Computed values

Calculations on the (100) surface of DyAgSe2 (space group I41md) (ending in DyAgSe2 over DyAgSe2, from the bulk band edges) with r²SCAN (remark: 4f levels left out) yield a surface ionisation energy of 4.18 eV.
Calculations on the (010) surface of La3LuSe6 (space group Pnnm) with r²SCAN yield a surface ionisation energy of 4.22 eV.
With r²SCAN, we obtain for the (110) surface of Ba3Ti2S7 (space group I4/mmm) (ending in half a plane of S over Ba3Ti2S3, from the bulk band edges) a surface ionisation energy of 5.55 eV.
With HSE06, we obtain for perovskite LaScO3(010) surface (outermost layer a half layer of LaO, subsurface O, from the bulk band edges) a surface ionisation energy of 5.22 eV.
With r²SCAN, we obtain for RbC2N7O6(001) surface (space group P-1) (outermost layer O, subsurface N, from the bulk band edges) a surface ionisation energy of 7.63 eV.
With HSE06, we obtain for the (10-10) surface of SnB2O3F2 (space group P31m) (ending in half a plane of SnO over BF, from the bulk band edges) a surface ionisation energy of 7.12 eV.
Calculations on beta-SbO2(111) surface (outermost layer O, subsurface O, O and SbO, from the bulk band edges) with r²SCAN yield a surface ionisation energy of 7.31 eV.
Calculations on RbCuCl3(100) surface (space group C2/c) (outermost layer RbCl, subsurface Cl, from the bulk band edges) with r²SCAN yield a surface ionisation energy of 5.84 eV.
With r²SCAN+rVV10, we obtain for a (0001)-oriented surface of jacutingaite (HgPt2Se3) a surface ionisation energy of 5.31 eV.
Calculations on SrTaF7(010) surface (space group P21/m) (10.8 Å thick film) with r²SCAN+rVV10+SOC yield a surface ionisation energy of 9.59 eV.
Calculations on a freestanding sheet of Zr3Se4Te2 with TASK yield an ionisation energy of 5.33 eV.
With HSE06, we obtain for BaAu2SiTe4(010) surface (space group I222) (outermost layer 2 Te, subsurface BaAu2Si, from the bulk band edges) a surface ionisation energy of 4.90 eV.
With PBEsol, we obtain for KZnP(11-20) surface (space group P-6m2) (10.1 Å thick film) a surface ionisation energy of 3.66 eV.
Calculations on BiSe2(20-3) surface (space group C2/m) (outermost layer Se, subsurface Se and Se, from the bulk band edges) with HSE06 yield a surface ionisation energy of 6.02 eV.
With r²SCAN, we obtain for Cu2MgSiSe4(105) surface (space group I-42m) (outermost layer Se, subsurface Cu, Si, Se and Se, from the bulk band edges) a surface ionisation energy of 5.10 eV.
With r²SCAN, we obtain for BaCu(PO4)F(001) surface (space group P212121) (outermost layer BaO, subsurface O, from the bulk band edges) a surface ionisation energy of 4.54 eV.